compound & space group & functional & remark & result \\
\hline
WNbV2C3 & R3m & MACE-MPA-0 (machine-learned potential) & - & conventional cell volume (hexagonal axes) 230.2 Å³; number of atoms in the cell 21; volume per atom 10.96 Å³ \\
Hf5BN4 & I4/m, no. 87 & DFT-HSE06 & - & conventional cell volume 240.5 Å³; number of formula units Z 2 \\
Ge2Se5 & C2/m, no. 12 & DFT-r2SCAN & - & conventional cell volume (Z = 2) 371.3 Å³ \\
Ti4FeSb2 & I4/mcm, no. 140 & DFT-r2SCAN & - & conventional cell volume 521.1 Å³; number of formula units Z 4 \\
AgAlGeSe4 & I-4 & DFT (LDA) & - & conventional cell volume (Z = 2) 329.5 Å³ \\
Cd2Ge2As3P & C2, no. 5 & DFT-HSE06 & - & conventional cell volume 393.0 Å³; number of formula units Z 2 \\
MgZnTe2 & P-4m2, no. 115 & PET-OMat-S (machine-learned potential) & - & conventional cell volume 128.2 Å³; number of formula units Z 1 \\
In2B3As2Sb3 & R3m & SevenNet-0 (machine-learned potential) & - & conventional cell volume (hexagonal axes) 646.4 Å³; number of formula units Z 3 \\
Hg3PdGa2Al3 & P-62m, no. 189 & r2SCAN-L & - & conventional cell volume 175.1 Å³; number of formula units Z 1; volume per atom 19.45 Å³ \\
In5AlSb2As4 & Pmm2, no. 25 & optB88-vdW & - & conventional cell volume 370.8 Å³; number of formula units Z 1 \\
MgAgZn2 & Cmmm, no. 65 & DFT-r2SCAN & - & conventional cell volume (Z = 2) 130.9 Å³ \\
Hf5SiN8 & I-4, no. 82 & PET-OMat-S (machine-learned potential) & - & conventional cell volume (Z = 2) 369.4 Å³; volume per atom 13.19 Å³ \\
Zr26IrP27 & Fm-3m, no. 225 & DFT-r2SCAN & - & conventional cell volume (Z = 4) 3977 Å³ \\
MgTaRu2 & P4/mmm, no. 123 & DFT-PBEsol & - & conventional cell volume 60.47 Å³; number of atoms in the cell 4; volume per atom 15.12 Å³ \\
germanium (Ge) & I4/mmm, no. 139 & Tersoff (force field) & - & conventional cell volume (8 atoms) 193.3 Å³ \\
SrPtGa2 & R-3m, no. 166 & DFT-HSE06 & - & conventional cell volume (hexagonal axes, Z = 3) 271.0 Å³ \\
MgSiS3 & C2/c, no. 15 & DFT-PBEsol & - & conventional cell volume (Z = 8) 786.9 Å³ \\
Ba2HfOS3 & Immm, no. 71 & DFT-PBEsol & - & conventional cell volume (Z = 2) 327.5 Å³ \\
Hg4MgS4Se & R3m, no. 160 & r2SCAN+rVV10 & - & conventional cell volume (hexagonal axes) 769.3 Å³; number of formula units Z 3 \\
Ta2W2Nb & I4mm, no. 107 & optB86b-vdW & - & conventional cell volume (Z = 2) 169.7 Å³; volume per atom 16.97 Å³ \\
TiNi2Sn & Fm-3m & DFT-PBEsol & - & conventional cell volume (16 atoms) 220.3 Å³ \\
arsenic(III) iodide (AsI3) & P-31m, no. 162 & PBE+D3(BJ) & - & conventional cell volume 293.8 Å³; number of formula units Z 2 \\
SrNiPdSi & P-3m1, no. 164 & DFT-PBEsol & - & conventional cell volume (8 atoms) 155.3 Å³ \\
MgCe2Cu2 & P4/mbm & DFT-r2SCAN & doubtful & conventional cell volume (Z = 2) 232.8 Å³; volume per atom 23.28 Å³ \\
LiBiTe2 & P3m1 & r2SCAN+rVV10 & - & conventional cell volume 128.0 Å³; number of formula units Z 1 \\
TiTaW4 & Cmmm, no. 65 & DFT-HSE06 & - & conventional cell volume 193.6 Å³; number of atoms in the cell 12; volume per atom 16.13 Å³ \\
ordered Hf0.5Zr0.25Ti0.25O2 & P2, no. 3 & DFT-r2SCAN & - & conventional cell volume (12 atoms) 160.4 Å³ \\
CuGa3O5 & P21/m, no. 11 & r2SCAN+U+rVV10 & - & conventional cell volume 384.5 Å³; number of atoms in the cell 36 \\
Ag2HgGeSeTe3 & P1, no. 1 & DFT-PBEsol & - & conventional cell volume (8 atoms) 238.2 Å³; volume per atom 29.78 Å³ \\
RhPtGa4 & I41/amd, no. 141 & DFT-r2SCAN & - & conventional cell volume (Z = 4) 409.0 Å³; volume per atom 17.04 Å³ \\
TiCuB & Cmcm, no. 63 & PET-OMat-S (machine-learned potential) & - & conventional cell volume (Z = 4) 131.6 Å³ \\
Ba2SmMgN3 & Pnma, no. 62 & DFT-r2SCAN & - & conventional cell volume 539.8 Å³; number of formula units Z 4 \\